Computed values

Pb₃ZnSTeSe₂ (space group Amm2); DFT (PBEsol); average Se nearest-neighbor distance: 2.602 Å